r2SCAN gives VS (Cmcm) a C$_{v}$(50 K) of 5.8 J/(mol K), a C$_{v}$(100 K) of 21.2 J/(mol K), a C$_{v}$(200 K) of 38.4 J/(mol K), a C$_{v}$(298 K) of 44.2 J/(mol K), a C$_{v}$(600 K) of 48.4 J/(mol K) and a C$_{v}$(1000 K) of 49.4 J/(mol K).

r2SCAN gives KSn$_{4}$(PO$_{4}$)$_{3}$ (R3c) a C$_{v}$(50 K) of 96 J/(mol K), a C$_{v}$(100 K) of 184 J/(mol K), a C$_{v}$(200 K) of 288 J/(mol K), a C$_{v}$(298 K) of 352 J/(mol K), a C$_{v}$(600 K) of 442 J/(mol K) and a C$_{v}$(1000 K) of 476 J/(mol K).

r2SCAN gives AgZnScF$_{6}$ (P-31c) a C$_{v}$(50 K) of 54.0 J/(mol K), a C$_{v}$(100 K) of 107.1 J/(mol K), a C$_{v}$(200 K) of 169.2 J/(mol K), a C$_{v}$(298 K) of 194.4 J/(mol K), a C$_{v}$(600 K) of 216.0 J/(mol K) and a C$_{v}$(1000 K) of 221.4 J/(mol K).

r2SCAN predicts that NbP$_{4}$O$_{12}$ (C2/c) has a C$_{v}$(50 K) of 42 J/(mol K), a C$_{v}$(100 K) of 104 J/(mol K), a C$_{v}$(200 K) of 201 J/(mol K), a C$_{v}$(298 K) of 262 J/(mol K), a C$_{v}$(600 K) of 357 J/(mol K) and a C$_{v}$(1000 K) of 396 J/(mol K).